First-principles data

HfPt4 [P4/mmm] was studied in DFT (r2SCAN), where its average volume per atom equals 16 Å3/atom. Within an optimally tuned hybrid (PBE-based), thortveitite-type magnesium pyroarsenate [C2/m, No. 12] is found to have a short-range HFX fraction α_SR (tuned) of 32.3 % and a spread of the WF selected for tuning of 0.84 Å². A15 Mo3Ge [Pm-3n] was studied in DFT (PBEsol) (remark: doubtful), where its average DOS within approximately ±0.2 eV of the Fermi level equals 0.436 states/eV per atom. NbAs [I41md] (-1.5% uniaxial strain along [100]) was studied in DFT (PBE), where its lowest zone-center optical phonon frequency (negative if imaginary) equals 142.9 cm⁻¹. Within DFT (r2SCAN), Hf4Os5Si [P4/mmm] is found to have a crystallographic density D_x of 17.35 g/cm^3, a signed distance to the hull of all other phases (positive above) of 93 meV atom⁻¹, an atomization energy per atom of 7.71 eV per atom and a D(E_F) of 0.10 per eV per atom. Within r²SCAN+D4, BiSeBr [Pnma] is found to have a crystallographic density D_x of 6.71 g/cm^3 and a signed distance to the hull of all other phases (positive above) of -21 meV atom⁻¹. When it is measured, the density is 6.94 g/cm³ (298 K, X-ray). Within PET-OMAD-S (machine-learned potential), Ga₃Pt [Pm3̄n, No. 223] is found to have an E_f of -0.3 eV per atom. Within r²SCAN+rVV10, (PCl₃)(POCl₃) [P1̄, No. 2] is found to have a magnetic moment of 0.0 μ_B/atom.